Task: estimate the r²SCAN+rVV10 result for ordered GeSe0.875S0.125 (P-1, No. 2).
Answer: B/G 1.42, speed of sound (longitudinal) 3.30 km s⁻¹, shear-wave speed cs 1.99 km s⁻¹, mean sound velocity vm 2.20 km s⁻¹, Debye characteristic temperature 229 K and theoretical minimum κL 0.50 W m-1 K-1

Q: What does r²SCAN give for LiTiO(PO4) (Pnma)?
A: The elastic modulus c44 is 75.0 GPa, the elastic modulus c55 is 76.5 GPa and the elastic modulus c66 is 51.0 GPa.

Q: What does r²SCAN+rVV10 give for Nb1 S2 Se6 Sn3 (P3m1, No. 156)?
A: The cell volume per atom is 25 Å³ per atom.

Task: estimate the r²SCAN result for Cu4 Ga1 Pd1 (P-3m1, No. 164).
Answer: interband contribution to ε2 at 3 eV 6.8 and interband contribution to ε2 at 5 eV 7.1

Task: estimate the r²SCAN result for Ag3 La4 Zn1 (P4/mmm, No. 123) (at 4 GPa) (remark: without LO-TO splitting).
Answer: highest Γ-point phonon frequency 131 cm⁻¹

Task: estimate the r²SCAN+U result for F11 Mn1 Na1 Pb2 (C2/m, No. 12).
Answer: Néel point 48 K, mean-field transition temperature TMF 91 K, Weiss temperature -114 K, energy span of the magnon dispersion 10 meV, speed of the fastest magnons 7.1 km s⁻¹ and magnon velocity (minimum) 1.3 km s⁻¹

Task: estimate the r²SCAN result for Bi2 Na3 S6 Tm1 (C2/m, No. 12).
Answer: effective mass of electrons 0.58 m_e

Q: What does r²SCAN give for Lu1 O6 Pu1 Ra2 (Fm-3m, No. 225)?
A: The total magnetic moment per atom is 0.0 μB per atom.

Task: estimate the r²SCAN result for Sc2MgNb (P4/mmm).
Answer: cell volume per atom 22 Å³ per atom

Task: estimate the r²SCAN + spin-orbit coupling result for positive charge carriers (holes) in Ca1 Hf4 O12 Sr3 (Pm, No. 6).
Answer: Seebeck coefficient α for a doping density of 1e+18/cm³ at 600 K 832 μV K⁻¹, Seebeck coefficient α for a doping density of 1e+19/cm³ at 600 K 634 μV K⁻¹, Seebeck coefficient α for a doping density of 1e+20/cm³ at 600 K 437 μV K⁻¹ and Seebeck coefficient α for a doping density of 1e+21/cm³ at 600 K 247 μV K⁻¹

Q: What does r²SCAN+U give for Fe3 O12 Sr4 Zn1 (Im-3m, No. 229)?
A: The Zn 3d orbital occupancy per atom is 9.8, the band center ε_3d − EF of occupied Zn states is -4.91 eV, the Fe 3d orbital occupancy per atom is 5.6, the band center ε_3d − EF of occupied Fe states is -5.58 eV, the O 2p orbital occupancy per atom is 5.1 and the band center ε_2p − EF of occupied O states is -2.29 eV.

Q: What does r²SCAN give for LaNbO4 (P2/c)?
A: The single-axis rms displacement u_rms (La, 0 K) is 0.032 Å, the single-axis rms displacement u_rms (Nb, 0 K) is 0.033 Å and the single-axis rms displacement u_rms (O, 0 K) is 0.058 Å.

Task: estimate the r²SCAN result for Co1 Fe2 Sn3 (Cmmm, No. 65).
Answer: elastic modulus c11 174 GPa, elastic modulus c12 83.6 GPa, elastic modulus c13 36.1 GPa, elastic modulus c22 181 GPa, elastic modulus c23 38.3 GPa and elastic modulus c33 173 GPa

Q: What does r²SCAN give for BaCu2S2 (P-3m1)?
A: The electron effective mass for density of states calculations is 1.3 m_e, the conduction-band effective DOS at 300 K is 3.9e+19 per cm³, the energy separation to the next conduction band is 0.94 eV, the effective mass (holes) is 0.79 m_e, the density of states effective mass of holes is 1.5 m_e and the effective valence band density of states (300 K) is 4.5e+19 per cm³.

Task: estimate the r²SCAN result for Sc1 Se1 Zr1 (Cmcm, No. 63).
Answer: incompressibility 89 GPa

Q: What does r²SCAN+rVV10 with HSE06 band edges give for hexagonal PbI2(0001) [4H polytype] covered by fcc Pt(111) (remark: this method failed a lab check: a barrier's change between two metals on one substrate)?
A: The φBp is 1.80 eV.

Task: estimate the HSE06 result for Bi2 I1 La1 Te4 (R3m, No. 160).
Answer: calculated bandgap energy 1.4 eV

Task: estimate the r²SCAN + spin-orbit coupling result for BiOS (I4/mmm) (remark: The undoped crystal's own electrons and holes change the coefficient by 10 μV/K or more up to 10¹⁹ per cm³ at 600 K and up to 10²⁰ at 900 K, and the second set's often at heavier doping and lower temperature too. Those values hang on the gap, and on giving electrons and holes the same relaxation time. r2SCAN usually makes a gap too narrow. HSE06 gives these bands a gap of 0.92 eV).
Answer: σ/τ (undoped, 300 K) 0.00038 ×10¹⁸ per Ω m s, σ/τ (undoped, 600 K) 0.12 ×10¹⁸ per Ω m s and σ/τ (undoped, 900 K) 0.97 ×10¹⁸ per Ω m s

Q: What does r²SCAN with HSE06 band edges give for the point defect N(O) in As2 Ba1 O6 (C2/c, No. 15) (site 8f at 0.18 0.38 0.04)?
A: The ZPL (e⁻ capture at q = 0) is 2.75 eV, the relaxation energy for electron capture in charge state 0 is 1.29 eV, the mean phonon energy of the q → q − 1 electron-capture transition with q = 0 is 61 meV, the lower bound on the Huang–Rhys factor S for electron capture in charge state 0 is 21.0, the classical nonradiative multiphonon (NMP) barrier for electron capture in charge state 0 is 0.41 eV and the emission maximum assuming radiative electron capture by a center of charge 0 is 1.46 eV.

Q: What does r²SCAN give for PbCd2S3 (Imm2)?
A: The cell volume per atom is 28 Å³ per atom.

Task: estimate the HSE06 result for Ag2 Ge1 S4 Sr1 (I222, No. 23).
Answer: formation energy from the elements -0.9 eV/atom

Q: What does r²SCAN + spin-orbit coupling give for Se4 Sn1 Te1 (C2/m, No. 12) (remark: The undoped crystal's own electrons and holes change the coefficient by 10 μV/K or more up to 10¹⁸ per cm³ at 300 K, up to 10¹⁹ at 600 K and up to 10²⁰ at 900 K, and the second set's often at heavier doping and lower temperature too. Those values, of which some even have their sign reversed, hang on the gap, and on giving electrons and holes the same relaxation time. r2SCAN usually makes a gap too narrow. HSE06 gives these bands a gap of 0.47 eV)?
A: The Seebeck coefficient S of the undoped material in its most conductive direction at 300 K is 144 μV K⁻¹, the Seebeck coefficient S of the undoped material in its most conductive direction at 600 K is 73 μV K⁻¹, the Seebeck coefficient S of the undoped material in its most conductive direction at 900 K is 31 μV K⁻¹, the Seebeck coefficient S of the undoped material at 300 K along the axis of second-highest conductivity is -268 μV K⁻¹, the Seebeck coefficient S of the undoped material at 600 K along the axis of second-highest conductivity is -194 μV K⁻¹ and the Seebeck coefficient S of the undoped material at 900 K along the axis of second-highest conductivity is -155 μV K⁻¹.

Q: What does r²SCAN+rVV10 give for Dy2 O13 Te5 (P-1, No. 2)?
A: The effective mass of holes at an angle of 9° to [101] is 1.2 m_e, the effective hole mass at 9 degrees from the direction perpendicular to the a–c plane is 4.3 m_e and the effective mass of holes at an angle of 21° to [10−1] is 5.6 m_e.

Task: estimate the r²SCAN result for the point defect V(Ni)⁰ (site 2 of 4) in Hf1 Mg3 Ni8 (Cm, No. 8) (36-atom cell).
Answer: mean outward displacement of first-shell atoms from the defect site -0.009 Å and maximum host-atom displacement Δr_max 0.032 Å

Q: What does GGA-PBEsol give for Al8 As3 P1 Sb4 (R-3m, No. 166)?
A: The cell volume per atom is 20 Å³ per atom.

Q: What does r²SCAN give for Ag2RhF6 (P21/c)?
A: The formation energy from the elements is -1.5 eV/atom.

Q: What does r²SCAN+U give for Fe1 Mo1 O7 V1 (P-1, No. 2)?
A: The constant-volume specific heat capacity at 298 K is 0.580 J/(g K).

Task: estimate the r²SCAN result for F5 Ga1 Mg1 (P212121, No. 19) (at 300 K).
Answer: κL 4.0 W m-1 K-1, κL (isotopically pure) 4.0 W m-1 K-1, κL at 100 nm grain size 3.1 W m-1 K-1, lattice thermal diffusivity 1.3 mm²/s, isochoric volumetric heat capacity 3.00 MJ/(m³ K) and anharmonic linewidth/frequency (heat-capacity-weighted, %) 2.9

Q: What does r²SCAN give for CdGeO3 ilmenite (R-3)?
A: The static dielectric constant is 12.

Q: What does r²SCAN+U give for FeHfSbO6 (P42nm)?
A: The total magnetic moment per atom is 0.0 μB per atom.

Q: What does strained cells' levels (r²SCAN, without spin-orbit coupling) give for As1 Sc1 Te3 (C2/m, No. 12) (temperature: 600, bands: hse06, carriers: holes, doping: 19)?
A: The hole deformation potential Ξh is 2.7 eV.

Task: estimate the r²SCAN result for Li3 Sb2 Sm1 (P-3m1, No. 164).
Answer: average phonon frequency 199 cm⁻¹, Debye temperature from the first moment of the phonon density of states 382 K, largest gap in the phonon spectrum 51 cm⁻¹, zero-point energy correction 37.1 meV/atom and constant-volume specific heat capacity at 298 K 0.327 J/(g K)